Computed values

r2SCAN+rVV10 with HSE06 band edges predicts that cubic MgPd(110) on an α-GaGeTe(0001) substrate (remark: this method failed a lab check: a barrier's change between two metals on one substrate) has an Ec − EF at the interface of 0.23 eV and an EF − Ev at the interface of 0.57 eV.
r2SCAN+rVV10 with HSE06 band edges predicts that Ruddlesden-Popper Ca3Ti2O7(100)/stannite silver zinc tin sulfide (001) has an Ev(Ca3Ti2O7) - Ev(Ag2ZnSnS4) of -1.15 eV and an Ec(Ca3Ti2O7) - Ec(Ag2ZnSnS4) of 1.56 eV.
DFT (r2SCAN) predicts that the (10-12) Ca2MgO3 surface (space group No. 164) (Ca2MgO3 termination above Ca2MgO3) has an energy of the lowest unoccupied surface state below the CBM of 0.93 eV and an average surface stress (fxx + fyy)/2 (positive in tension) of 2.5 N/m.
hybrid DFT (HSE06) gives CoSn2 (space group I4/mcm) (+3% uniaxial strain along [110]) a calculated energy band gap of 0.00 eV.
DFT (r2SCAN) predicts that CaCd2ZnSe4 (space group No. 160) has a lowest optical phonon frequency at Γ (imaginary shown as negative) of 18.22 cm^-1, an average electronic part of the relative permittivity of 5.722 and a zero-frequency electronic refractive index (directional average) of 2.392.
DFT (r2SCAN) gives the (100) layered perovskite Ca3Ti2O7 surface (O termination above Ca, from the bulk band edges) a surface ionization potential of 4.62 eV.
r2SCAN with HSE06 band edges gives the Al_Zn defect in ZnGa2Se4 (space group No. 111) (under the most favorable growth conditions for the defect) a formation energy (EF = Eg/2) of -0.13 eV.
r2SCAN+rVV10 predicts that NaSr3Sb2H (space group Immm) has an E_form of -1.07 eV per atom.
PET-OMat-S (machine-learned potential) gives CaPdAlSi (space group No. 160) an E_form of -0.58 eV per atom.
DFT (r2SCAN) gives ZrTi2MoZn2 (space group No. 65) (+3% uniaxial strain parallel to [001]) an average DOS within approximately ±0.2 eV of the Fermi level of 0.872 states/eV per atom, a total energy per atom referenced to zero strain of 4.215 meV per atom and a tension-positive uniaxial stress of 2.442 GPa.
r2SCAN+rVV10 gives Cs2MnTe2 (space group Ibam) (remark: without LO-TO splitting) a highest phonon wavenumber at q = 0 (without LO–TO splitting) of 193 cm^-1.
r2SCAN with HSE06 band edges predicts that the V_Sr defect in melilite-type Sr2ZnSi2O7 (under the most favorable growth conditions for the defect) (remark: further charges may be stable) has a formation energy (EF = Eg/2) of 1.26 eV.
r2SCAN+rVV10 predicts that CeYGeCl2 (space group P3m1) has an in-plane (ab) hole effective mass of 34 mₑ.
DFT (r2SCAN) gives LaAu8Ga4 (space group No. 139) a real part of the dielectric function at 633 nm of -18 and an imaginary part of the dielectric constant at a wavelength of 633 nm of 18.
r2SCAN with spin–orbit coupling gives conduction electrons in Ca11Si4O18S (space group No. 139) a peak thermoelectric power factor per relaxation time at 300 K of 2.8 ×10¹⁰ W/(m K² s), a peak thermoelectric power factor per relaxation time at 600 K of 7.7 ×10¹⁰ W/(m K² s) and a peak thermoelectric power factor per relaxation time at 900 K of 14 ×10¹⁰ W/(m K² s).
DFT (r2SCAN) predicts that K3NpO4 (space group No. 13) has a Np magnetic moment of 1.78 Bohr magnetons.
DFT (r2SCAN) predicts that Zr6C5O (space group C2/m) has an elastic constant C11 of 450 GPa, an elastic constant C12 of 110 GPa, an elastic constant C13 of 117 GPa, an elastic constant C22 of 458 GPa, an elastic constant C23 of 118 GPa and an elastic constant C33 of 450 GPa.
r2SCAN with spin–orbit coupling predicts that conduction electrons in Be2Ge2AsP3 (space group No. 5) (remark: The undoped crystal's own electrons and holes change the coefficient by 10 μV/K or more up to 10¹⁸ per cm³ at 900 K, and the second set's often at heavier doping and lower temperature too. Those values hang on the gap, and on giving electrons and holes the same relaxation time. r2SCAN usually makes a gap too narrow. HSE06 gives these bands a gap of 1.44 eV) has a (S²σ/τ)_max at T = 300 K subject to abs(S) ≥ 100 μV/K of 5.2 ×10¹⁰ W/(m K² s) and a (S²σ/τ)_max at T = 600 K subject to abs(S) ≥ 100 μV/K of 20 ×10¹⁰ W/(m K² s).
DFT (r2SCAN) predicts that NiRhF6 (space group R-3) has a shortest Rh–F distance of 1.93 Å and a shortest Ni–F distance of 1.96 Å.
hybrid DFT (HSE06) gives ScBiTe (space group No. 129) an E_form of -0.88 eV per atom.
DD-RSH-CAM gives the Si_i defect in anatase TiO2 a zero-phonon line for hole capture in charge state +3 of 4.10 eV, a Franck–Condon shift for hole capture at charge +3 of 1.29 eV, a mean phonon energy ħω for hole capture at q = +3 of 92 meV, a Huang–Rhys factor (lower bound) for hole capture in the +3 charge state of 14.0 and a peak emission energy Eem for hole capture at charge +3 (if radiative) of 2.81 eV.
Boltzmann equation in PBEsol gives Mg2GeO4 (space group Fd-3m) (temperature: 300, grain: 20) an average phonon thermal conductivity at 300 K from Boltzmann transport with the PBEsol functional of 30.90 W/(m K), a phonon thermal conductivity κph in the direction where it is lowest, from the Boltzmann equation with the PBEsol functional at 300 K of 30.90 W/(m K), a PBEsol-BTE phonon thermal conductivity anisotropy factor (maximum/minimum) at T = 300 K of 1.00, an average fractional linewidth Γ/ω at T = 300 K from the phonon BTE with PBEsol force constants of 0.83 %, an interband tunnelling share of κ_lat at 300 K (Boltzmann equation, PBEsol functional) of 2.11 % and an orientation-averaged lattice thermal conductivity κ_lat including grain-boundary scattering (d = 20 nm, T = 300 K, PBEsol-BTE) of 8.61 W/(m K).
r2SCAN+U+rVV10 gives Ba2MnBr6 (space group No. 14) a ΔE to next VB (same spin) of 0.15 eV.
a photodiode's simulation (drift-diffusion, with HSE06's gap and AMSET on r2SCAN's bands) predicts that Sc2MoO6 (space group No. 136) has a photodiode cut-off frequency of 0.79 GHz, a η × f_3dB of 0.79 GHz, a saturation photocurrent density of 206.4 A/cm² and a quantum efficiency under 248 nm illumination of 100 %.